Simulation summary

Q: What does DFT (r2SCAN) give for hexagonal La2NiP2 [P6_3/mmc, #194]?
A: The real part ε_1 of the complex permittivity for 633 nm light is 9.7 and the Im(ε) at 633 nm is 16.

Q: What does r²SCAN+U give for monoclinic SrMn4Cm3O12 [Pm, #6]?
A: The first-neighbor distance r(Mn–O) is 1.96 angstrom, the minimum Cm–O interatomic distance is 2.36 angstrom and the first-neighbor distance r(Sr–O) is 2.46 angstrom.

Task: estimate the DFT (r2SCAN) result for trigonal K3PuNb2O9 [P-3m1, #164].
Answer: hull distance 29 meV/atom, cohesive energy E_c 5.71 eV atom⁻¹, density 5.62 g/cc and ΔH_f (incl. SOC) -2.784 eV atom⁻¹

Task: estimate the DFT (r2SCAN) result for Ti2Sn3O10 [P42/mnm].
Answer: shear modulus G 104 GPa and Young's modulus (Y) 270 GPa

Task: estimate the DFT (r2SCAN) result for Ag2AuAl [I4/mmm].
Answer: theoretical band gap including spin-orbit coupling 0.00 eV

Q: What does DFT-PBEsol give for a neutral N vacancy (next to 3 Ge) in Zr2Ge3SiN8 [Imm2] (28-atom cell)?
A: The electronic DOS in a window of about ±0.4 eV centered on the Fermi energy is 0.130 states/eV per atom.

Task: estimate the HSE06+D3 result for monoclinic UW2Se6 [Cm, #8].
Answer: formation enthalpy -0.67 eV atom⁻¹

Q: What does r²SCAN+SOC give for electron carriers in orthorhombic Bi2CuScS5 [Cmc2_1, #36] (remark: The undoped crystal's own electrons and holes change the coefficient by 10 μV/K or more up to 10¹⁹ per cm³ at 900 K, and the second set's often at heavier doping and lower temperature too. Those values hang on the gap, and on giving electrons and holes the same relaxation time. r2SCAN usually makes a gap too narrow)?
A: The thermopower S with 1e+18 carriers/cm³ at 900 K is -240 uV/K, the thermopower S with 1e+19 carriers/cm³ at 900 K is -438 uV/K, the thermopower S with 1e+20 carriers/cm³ at 900 K is -283 uV/K and the thermopower S with 1e+21 carriers/cm³ at 900 K is -103 uV/K.

Q: What does r²SCAN+rVV10 give for Cs2Ag2UTe4 [C2/m]?
A: The effective density of states in the valence band at room temperature is 2.1e+19 cm⁻³, the energy separation to the next valence band of the same spin is 0.33 eV and the ΔE to VB top of opposite spin is 0.18 eV.

Q: What does r²SCAN+D3(BJ)-ATM give for a two-dimensional (2D) nanosheet of monoclinic In5Ga3Te4Se4 [Cm, #8] (1 monolayer)?
A: The formation enthalpy is -0.40 eV atom⁻¹.

Q: What does r²SCAN+U+rVV10 give for rhombohedral Mn(OH)F [R3m, #160]?
A: The net magnetization is 0.00 μB/atom.

Q: What does r²SCAN+rVV10 give for orthorhombic TaPdSe5 [Cmcm, #63]?
A: The first-neighbor distance r(Pd–Se) is 2.50 angstrom and the first-neighbor distance r(Ta–Se) is 2.62 angstrom.

Q: What does DFT (r2SCAN) give for MgBe2P2 [P-4m2]?
A: The shear modulus G is 38.1 GPa and the Young's modulus (Y) is 98.6 GPa.

Task: estimate the DFT-PBEsol result for hexagonal CsRbLa2O4 [P-6m2, #187] (uniaxial strain ∥ [1-100]: -2%).
Answer: CBM effective mass 0.62 mₑ

Task: estimate the DFT (r2SCAN) result for cubic Rh2MnPb [Fm-3m, #225].
Answer: first-neighbor distance r(Rh–Mn) 2.75 angstrom and first-neighbor distance r(Rh–Pb) 2.75 angstrom

Q: What does SCAN+rVV10 give for rhombohedral RhCu5 [R32, #155]?
A: The electronic DOS in a window of about ±0.4 eV centered on the Fermi energy is 0.503 states/eV per atom.